Simulation summary

At the DFT (r2SCAN) level, Pd3PtAu4 (I4/mmm) shows a Drude plasma energy ħΩ_p of 6.28 eV, a Fermi-surface rms average of v$_{F}$ of 7.04 ×10⁵ m/s, a ρλ of 9.85 ×10⁻¹⁶ Ω m², a minimum unscreened plasma frequency of 5.90 eV, a maximum plasma frequency of 6.46 eV and a product of bulk resistivity and mean free path (ρ$_{0λ}$) along the optimal axis of 9.10 ×10⁻¹⁶ Ω m².